{"formula": "CoMn3", "sg": "P6_3/mmc", "xc": "GGA-PBEsol", "cell volume (8 atoms) [Å³]": 81.86}
{"formula": "FeTlBr3", "sg": "Pnma", "xc": "r2SCAN+U", "cell volume (Z = 4) [Å³]": 572.2, "volume per atom [Å³]": 28.61}
{"formula": "TaScCa2O6", "sg": "Pmm2", "xc": "MACE-MPA-0 (machine-learned potential)", "cell volume [Å³]": 136.1, "number of atoms in the cell": 10, "volume per atom [Å³]": 13.61}
{"formula": "Al3Ga2Cr6", "sg": "P6_3mc", "xc": "GGA-PBE", "cell volume [Å³]": 312.8, "number of atoms in the cell": 22}
{"formula": "AlGaIn2N4", "sg": "P3m1", "xc": "GGA-PBE", "cell volume [Å³]": 108.7, "number of formula units Z": 1}
{"formula": "AlBNP", "sg": "Pmm2", "xc": "GGA-PBEsol", "cell volume (Z = 1) [Å³]": 44.31}
{"formula": "CuIrZr", "sg": "Cmcm", "xc": "AM05", "cell volume [Å³]": 191.9, "number of formula units Z": 4}
{"formula": "Hf4TeS", "sg": "Amm2", "xc": "GGA-PBEsol", "cell volume (12 atoms) [Å³]": 248.6, "volume per atom [Å³]": 20.72}
{"formula": "Cd2RaAs2", "sg": "P-3m1", "xc": "GGA-PBEsol", "cell volume (5 atoms) [Å³]": 138.9, "volume per atom [Å³]": 27.79}
{"formula": "γ-tellurium dioxide", "xc": "r²SCAN", "cell volume [Å³]": 190.2, "number of formula units Z": 4, "volume per atom [Å³]": 15.85}
{"formula": "PtPd5Ag4", "sg": "P4/mmm", "xc": "r²SCAN", "cell volume [Å³]": 158.0, "number of formula units Z": 1}
{"formula": "TiSn3S8", "sg": "P3m1", "xc": "SevenNet-l3i5+D3(BJ) (machine-learned potential)", "cell volume [Å³]": 260.7, "number of atoms in the cell": 12}
{"formula": "ordered MgS0.5Se0.25Te0.25", "sg": "Pm", "xc": "PET-OMat-S (machine-learned potential)", "cell volume [Å³]": 212.3, "number of atoms in the cell": 8, "volume per atom [Å³]": 26.53}
{"formula": "Fe2P-type FeMnP", "xc": "GGA-PBE", "cell volume (9 atoms) [Å³]": 103.5}
{"formula": "barium zinc fluoride (BaZnF4)", "sg": "Cmc2_1", "xc": "PBE+D3", "cell volume (24 atoms) [Å³]": 366.2}
{"formula": "ScHSSe", "sg": "Cmc2_1", "xc": "r2SCAN+D3(BJ)", "cell volume (16 atoms) [Å³]": 344.6, "volume per atom [Å³]": 21.54}
{"formula": "LuOsSi", "sg": "Pnma", "xc": "r²SCAN", "cell volume (12 atoms) [Å³]": 204.7}
{"formula": "NbSi2CGe2", "sg": "P3m1", "xc": "GGA-PBEsol", "cell volume [Å³]": 92.61, "number of atoms in the cell": 6, "volume per atom [Å³]": 15.44}
{"formula": "SnTaBa2O6", "sg": "P4/mmm", "xc": "r²SCAN", "cell volume [Å³]": 145.2, "number of atoms in the cell": 10, "volume per atom [Å³]": 14.52}
{"formula": "fcc ruthenium metal", "xc": "LAK", "cell volume (4 atoms) [Å³]": 56.58}
{"formula": "PtCOI2", "sg": "P-1", "xc": "r2SCAN+rVV10", "cell volume (Z = 2) [Å³]": 287.7}
{"formula": "TiCa2O4", "sg": "Pbam", "xc": "r²SCAN", "cell volume (14 atoms) [Å³]": 169.3}
{"formula": "Ru3VP2", "sg": "Pmc2_1", "xc": "r²SCAN", "cell volume (12 atoms) [Å³]": 157.2, "volume per atom [Å³]": 13.10}
{"formula": "Sb4O7", "sg": "P-1", "xc": "GGA-PBEsol", "cell volume (Z = 2) [Å³]": 320.5, "volume per atom [Å³]": 14.57}